First-principles data

Mn$_3$Li$_3$O$_8$ (R-3m) was studied in r2SCAN, harmonic, where its ratio of the lowest phonon gap's upper edge to its lower (1 if there is no gap) by r2SCAN equals 1, its zero-point energy by r2SCAN equals 75.7 meV per atom and its vibrational entropy at 298 K by r2SCAN equals 202 J/(mol K).

Fe$_4$O$_5$ (Cmcm) was studied in r2SCAN+U, where its isochoric heat capacity (50 K) equals 19.8 J/(mol K), its isochoric heat capacity (100 K) equals 70.2 J/(mol K), its isochoric heat capacity (200 K) equals 145.8 J/(mol K), its isochoric heat capacity (298 K) equals 180.9 J/(mol K), its isochoric heat capacity (600 K) equals 211.5 J/(mol K) and its isochoric heat capacity (1000 K) equals 219.6 J/(mol K).

Within PBEsol+DMFT, VZrAs (Fmmm) is found to have an electronic heat capacity coefficient γ of 5.949 mJ/(mol K²).

Cu$_2$PtIr (R-3m) was studied in DFT (r2SCAN), where its energy above hull equals 87 meV/atom, its cohesive energy equals 5.19 eV/atom, its states at Fermi level equals 0.89 per eV per atom, its unenhanced Sommerfeld coefficient equals 8.36 mJ/(mol K²), its density equals 15.98 g/cm³ and its formation energy with spin-orbit coupling equals -0.046 eV/atom.

a Pd$_4$PtMg(100) slab (Cmmm) (3.9 Å film) was studied in PBEsol+DMFT, where its electronic heat capacity coefficient γ equals 10.998 mJ/(mol K²).

Within r2SCAN+rVV10, AlAu$_2$CuTe$_4$ (I-42m) is found to have an energy above hull of 88 meV/atom, a cohesive energy of 3.34 eV/atom, a states at Fermi level of 0.54 per eV per atom, an unenhanced Sommerfeld coefficient of 10.24 mJ/(mol K²), a density of 7.33 g/cm³ and a formation energy with spin-orbit coupling of -0.147 eV/atom.

CsScSe$_2$O$_6$ (Pnma) was studied in DFT (r2SCAN), where its vibrational entropy (50 K) equals 40 J/(mol K), its vibrational entropy (100 K) equals 96 J/(mol K), its vibrational entropy (200 K) equals 189 J/(mol K), its vibrational entropy (298 K) equals 261 J/(mol K), its vibrational entropy (600 K) equals 411 J/(mol K) and its vibrational entropy (1000 K) equals 532 J/(mol K).

CoAcC$_2$ (Amm2) was studied in DFT (r2SCAN), where its energy above hull equals 30 meV/atom, its cohesive energy equals 6.04 eV/atom, its states at Fermi level equals 0.30 per eV per atom, its unenhanced Sommerfeld coefficient equals 2.88 mJ/(mol K²), its density equals 8.78 g/cm³ and its formation energy with spin-orbit coupling equals -0.169 eV/atom.

Within r2SCAN+rVV10, (La$_2$O$_3$)$_{0.422}$(Al$_2$O$_3$)$_{0.198}$(ZrO$_2$)$_{0.276}$(Sc$_2$O$_3$)$_{0.103}$ glass (remark: a learned potential made the glass) is found to have a vibrational entropy at 300 K of 2.57 k_B per atom and a zero-point energy of 63.5 meV/atom.

Within PBEsol+DMFT, Ni$_5$S$_5$O$_3$ (Cm) is found to have an electronic heat capacity coefficient γ of 25.61 mJ/(mol K²).

Within DFT (r2SCAN), Zn$_3$AgBa$_4$ (Pmm2) is found to have an energy above hull of 21 meV/atom, a cohesive energy of 2.12 eV/atom, a states at Fermi level of 0.94 per eV per atom, an unenhanced Sommerfeld coefficient of 17.68 mJ/(mol K²) and a density of 4.99 g/cm³.

Within PBEsol+DMFT, AgAuTi$_4$ (P4/mmm) is found to have an electronic heat capacity coefficient γ of 8.016 mJ/(mol K²).

Within r2SCAN+rVV10, IrNb3S8 (C2/c) is found to have an energy above hull of 54 meV/atom, a cohesive energy of 5.39 eV/atom, a states at Fermi level of 0.33 per eV per atom, an unenhanced Sommerfeld coefficient of 9.5 mJ/(mol K²), a density of 5.22 g/cm³ and a formation energy with spin-orbit coupling of -1.011 eV/atom.

Ti3SeCl7 (P3) was studied in r2SCAN+U+rVV10, where its isochoric heat capacity (50 K) equals 66 J/(mol K), its isochoric heat capacity (100 K) equals 154 J/(mol K), its isochoric heat capacity (200 K) equals 230 J/(mol K), its isochoric heat capacity (298 K) equals 252 J/(mol K), its isochoric heat capacity (600 K) equals 268 J/(mol K) and its isochoric heat capacity (1000 K) equals 273 J/(mol K).

BeSeO$_3$·H$_2$O (P2$_1$2$_1$2$_1$) was studied in DFT (r2SCAN), where its vibrational entropy (50 K) equals 8.8 J/(mol K), its vibrational entropy (100 K) equals 29.6 J/(mol K), its vibrational entropy (200 K) equals 72.8 J/(mol K), its vibrational entropy (298 K) equals 112.0 J/(mol K), its vibrational entropy (600 K) equals 206.4 J/(mol K) and its vibrational entropy (1000 K) equals 291.2 J/(mol K).

Within PET-MAD, anharmonic (SCPH), at 300 K, on a structure that the potential relaxed and DFT didn't, WScC$_2$ (R-3m) (temperature: 300) is found to have a volume at 300 K by SCPH in a learned potential of 11.26 Å³ per atom and a vibrational entropy at 300 K by SCPH in a learned potential of 76.4 J/(mol K).